- Ti<sub>3</sub>In in I4/mmm, -1% uniaxial deformation along [001]: DFT-r2SCAN cell volume per atom 17.9 A^3/atom
- La2Ni3Ge in R-3m: PET-OMat-S (machine-learned potential) wavenumber of the lowest-lying optical phonon at the Brillouin zone centre (negative if imaginary) 69.26 cm^-1
- Sr<sub>2</sub>Cu<sub>3</sub>Ga<sub>5</sub> in P-4m2: DFT-r2SCAN bulk modulus B 67 GPa
- MoTbO4Cl in C2/m: DFT-r2SCAN (remark: without LO-TO splitting) highest-frequency Γ mode without LO–TO splitting 969 cm^-1